Simulation summary

Crystal, Symmetry, System, Functional, Computed energy gap [eV]
Ni3In2Sb2, C2/m, "(001) surface, 15.4 Å film", WC, 0.0
trigonal SrGaSiH, P3m1, -, HSE06@PBE, 0.9